Simulation summary

We ran r2SCAN on NbMnP2 (space group Pnma) and found that its elastic stiffness constant C11 is 201 GPa, its elastic stiffness constant C12 is 82.4 GPa, its elastic stiffness constant C13 is 70.4 GPa, its elastic stiffness constant C22 is 304 GPa, its elastic stiffness constant C23 is 93.5 GPa and its elastic stiffness constant C33 is 248 GPa.
We ran r2SCAN on Y12Zn6Sn (space group Im-3) and found that its elastic stiffness constant C11 is 68.5 GPa, its elastic stiffness constant C12 is 46.9 GPa and its elastic stiffness constant C44 is 25.0 GPa.
When Cu5Al4 (space group I4/mmm) is calculated with r2SCAN, the elastic stiffness constant C11 is 200 GPa, the elastic stiffness constant C12 is 95.6 GPa, the elastic stiffness constant C13 is 102 GPa, the elastic stiffness constant C33 is 197 GPa, the elastic stiffness constant C44 is 60.9 GPa and the elastic stiffness constant C66 is 38.1 GPa.
When Y2Ga3Si2 (space group C2/m) is calculated with r2SCAN, the elastic stiffness constant C46 is 0.9 GPa.
We ran r2SCAN on LaY3Mg4 (space group P4/mmm) and found that its elastic stiffness constant C11 is 83.9 GPa, its elastic stiffness constant C12 is 1.6 GPa, its elastic stiffness constant C13 is 34.5 GPa, its elastic stiffness constant C33 is 50.8 GPa, its elastic stiffness constant C44 is 36.6 GPa and its elastic stiffness constant C66 is 7.9 GPa.
We ran r²SCAN+rVV10 on Hf2TiSe6 (space group C2/m) and found that its elastic stiffness constant C46 is 21.3 GPa.
When Li7Ge2 (space group Cmmm) is calculated with r2SCAN, the elastic stiffness constant C11 is 67.6 GPa, the elastic stiffness constant C12 is 21.8 GPa, the elastic stiffness constant C13 is 12.6 GPa, the elastic stiffness constant C22 is 79.1 GPa, the elastic stiffness constant C23 is -9.8 GPa and the elastic stiffness constant C33 is 99.4 GPa.
When titanium(III) sulfate (space group P-1) is calculated with r²SCAN+U, the elastic stiffness constant C44 is 43.9 GPa, the elastic stiffness constant C55 is 32.6 GPa, the elastic stiffness constant C66 is 28.7 GPa, the elastic stiffness constant C14 is -18.4 GPa, the elastic stiffness constant C15 is 3.5 GPa and the elastic stiffness constant C16 is 2.7 GPa.
When type-II clathrate germanium (space group Fd-3m) is calculated with r2SCAN, the elastic stiffness constant C11 is 120 GPa, the elastic stiffness constant C12 is 33.0 GPa and the elastic stiffness constant C44 is 43.1 GPa.
We ran r2SCAN on V3Ni5 (space group Cmmm) and found that its elastic stiffness constant C11 is 270 GPa, its elastic stiffness constant C12 is 145 GPa, its elastic stiffness constant C13 is 187 GPa, its elastic stiffness constant C22 is 332 GPa, its elastic stiffness constant C23 is 181 GPa and its elastic stiffness constant C33 is 252 GPa.
When FeCrV4O12 (space group C2) is calculated with r²SCAN+U, the elastic stiffness constant C44 is 44.1 GPa, the elastic stiffness constant C55 is 39.5 GPa, the elastic stiffness constant C66 is 55.3 GPa, the elastic stiffness constant C15 is -5.7 GPa, the elastic stiffness constant C25 is -21.8 GPa and the elastic stiffness constant C35 is -13.4 GPa.
When full-Heusler Rh2FeSn (space group Fm-3m) is calculated with r2SCAN (remark: elastically unstable), the elastic stiffness constant C11 is 184 GPa, the elastic stiffness constant C12 is 200 GPa and the elastic stiffness constant C44 is 92.5 GPa.